Simulation summary

Q: What does r2SCAN+rVV10 with HSE06 band edges give for P4/nmm BiOCl(001) on P21/c ZnAs2(100)?
A: The VBM of BiOCl relative to ZnAs2 is -3.18 eV and the CBM of BiOCl relative to ZnAs2 is -0.696 eV.

Task: estimate the r2SCAN+rVV10 with HSE06 band edges result for rhombohedral Ba3W2O9(01-12)/trigonal Mg3Nb6O11(11-20).
Answer: VBM of Ba3W2O9 relative to Mg3Nb6O11 -3.61 eV and CBM of Ba3W2O9 relative to Mg3Nb6O11 0.131 eV

Task: estimate the r2SCAN+rVV10 result for I-42d MgSiAs2(110) on I-42d AgInS2(110) (remark: this method missed its lab check).
Answer: VBM of MgSiAs2 relative to AgInS2 0.24 eV and CBM of MgSiAs2 relative to AgInS2 0.89 eV

Task: estimate the r2SCAN+rVV10 with HSE06 band edges result for F-43m ZnSe(110) on Cc BiScO3(010).
Answer: VBM of ZnSe relative to BiScO3 1.29 eV and CBM of ZnSe relative to BiScO3 0.0495 eV

Task: estimate the r2SCAN+rVV10 with HSE06 band edges result for orthorhombic SnS(100)/orthorhombic InS(010), lattice match 2.
Answer: VBM of SnS relative to InS 1.62 eV and CBM of SnS relative to InS 0.958 eV

Task: estimate the r2SCAN+rVV10 with HSE06 band edges result for P-3m1 HfS2(0001) on R-3m Ba3Nb2O8(0001).
Answer: VBM of HfS2 relative to Ba3Nb2O8 -0.23 eV and CBM of HfS2 relative to Ba3Nb2O8 -4.57 eV

Q: What does r2SCAN+rVV10 with dielectric-dependent hybrid r2SCAN band edges give for SiC(111)A (F-43m)/cubic GaN(111)B, lattice match 4 (remark: not checked against measurements)?
A: The VBM of SiC relative to GaN is 1.34 eV and the CBM of SiC relative to GaN is 0.45 eV.
When the interface of GaN with SiC is measured, the valence band offset is 0.48 eV (in size, (0001) face, type II, capacitance-voltage). When the interface of SiC with GaN is measured, the conduction band offset is 0.62 eV (in size, on 6H-SiC, type-II).

Q: What does r2SCAN+rVV10 with HSE06 band edges give for R3m Sb2TeSe2(0001) on P63/mmc MoTe2(0001)?
A: The VBM of Sb2TeSe2 relative to MoTe2 is 0.0789 eV and the CBM of Sb2TeSe2 relative to MoTe2 is -0.626 eV.

Task: estimate the r2SCAN+rVV10 with HSE06 band edges result for Fm-3m KI(100) on R-3m RbLaO2(0001).
Answer: VBM of KI relative to RbLaO2 -3.26 eV and CBM of KI relative to RbLaO2 -3.30 eV

Task: estimate the r2SCAN+rVV10 with HSE06 band edges result for orthorhombic GeS(001)/InSe(0001) (P63/mmc).
Answer: VBM of GeS relative to InSe 0.615 eV and CBM of GeS relative to InSe 1.18 eV

Task: estimate the r2SCAN+rVV10 with HSE06 band edges result for cubic Mg2Ge(111)/cubic Ge(111).
Answer: VBM of Mg2Ge relative to Ge -0.459 eV and CBM of Mg2Ge relative to Ge -0.708 eV

Task: estimate the r2SCAN+rVV10 with HSE06 band edges result for antifluorite Li2O(111)/trigonal Si3N4(10-10).
Answer: VBM of Li2O relative to Si3N4 0.196 eV and CBM of Li2O relative to Si3N4 0.720 eV

Q: What does r2SCAN+rVV10 with HSE06 band edges give for cubic RuSi(100)/tetragonal PtS(001)?
A: The VBM of RuSi relative to PtS is 0.47 eV and the CBM of RuSi relative to PtS is -0.40 eV.

Task: estimate the r2SCAN+rVV10 with HSE06 band edges result for cubic BaZrO3(100)/chalcopyrite MgGeP2(001).
Answer: VBM of BaZrO3 relative to MgGeP2 -3.01 eV and CBM of BaZrO3 relative to MgGeP2 -0.42 eV

Task: estimate the r2SCAN+rVV10 with dielectric-dependent hybrid r2SCAN band edges result for tetragonal AlInAs2(100) [zincblende (110)]/tetragonal InGaP2(112) [zincblende (110)], lattice match 4 (remark: not checked against measurements).
Answer: VBM of AlInAs2 relative to InGaP2 0.26 eV and CBM of AlInAs2 relative to InGaP2 -0.04 eV

Task: estimate the r2SCAN+rVV10 with HSE06 band edges result for monoclinic CaGa4O7(20-1)/hexagonal BN(0001).
Answer: VBM of CaGa4O7 relative to BN -0.882 eV and CBM of CaGa4O7 relative to BN -1.91 eV